DFT results

Fe3Co5Ca4Sr4O24 in P1 was studied in r2SCAN+U, where its volume of the conventional unit cell equals 442.8 Å³ and its number of atoms in the cell equals 40.
Within r²SCAN, MoTiC2 in P6_3/mmc is found to have a volume of the unit cell (Z = 2) of 80.72 Å³.
Within r²SCAN, Ni3AuSn6 in C2/m is found to have a cell volume (20 atoms) of 396.8 Å³ and a volume per atom of 19.84 Å³.
Within PBEsol, UNiAs2 in P4/nmm (remark: not the ground state) is found to have a unit cell volume (Z = 2) of 136.3 Å³.